YbEr₂S₄ (Pnma) by DFT-r2SCAN -> 11 component of the elastic stiffness tensor in Voigt notation 118 GPa, 12 component of the elastic stiffness tensor in Voigt notation 42.4 GPa, 13 component of the elastic stiffness tensor in Voigt notation 54.5 GPa, 22 component of the elastic stiffness tensor in Voigt notation 152 GPa, 23 component of the elastic stiffness tensor in Voigt notation 34.1 GPa, 33 component of the elastic stiffness tensor in Voigt notation 121 GPa
3R-AlCuO₂, P_Al center, 1 in 16 by DFT-HSE06 -> calculated largest eigenvalue gap in the neighborhood of the Fermi level 2.778 eV, calculated energy gap between occupied and unoccupied states 2.778 eV
Rb3PbNi2F9 (P-3m1) by r2SCAN+U -> atomic volume 15.9 Å3/atom
CaGa2Se4 (I422) by HLE17 -> calculated Eg 2.20 eV
CoNiCl₄ (P2/m) by r2SCAN+U+rVV10 -> modulus of the cobalt nuclear quadrupole coupling e²Qq/h 94.7 MHz, frequency of the uppermost Co NQR line 20.2 MHz
Ru (101̄1)/YCo₅ (101̄0) by r2SCAN+rVV10 -> work of separation W_sep 4.67 J m⁻², d_min (film–substrate) 2.27 angstrom, contact potential 0.21 eV
UCoSe₃ (Pnma) by DFT-r2SCAN -> magnetic moment per atom 0.60 μ_B/atom
Zn₈Au₂Ag₃ (R3̄m) by DFT-r2SCAN -> ε″ (interband, 3 eV) 10, ε″ (interband, 5 eV) 4.0